Within r2SCAN+rVV10, SrBi₂Te₄ [#166] is found to have an EFG Vzz (Sr) of -1.50 ×10²¹ V/m², a (Vxx − Vyy)/Vzz at the Sr site of 0.00, an abs(CQ) for Sr of 11.0 MHz, a maximum strontium nuclear quadrupole resonance (NQR) frequency of 1.84 MHz, an EFG Vzz (Bi) of 3.73 ×10²¹ V/m² and a (Vxx − Vyy)/Vzz at the Bi site of 0.00.
YZrBi [#129] was studied in r2SCAN+rVV10, where its reflectivity for light of wavelength 450 nm equals 42 %, its reflectivity for light of wavelength 550 nm equals 41 %, its reflectivity for light of wavelength 633 nm equals 39 % and its reflectivity for light of wavelength 650 nm equals 40 %.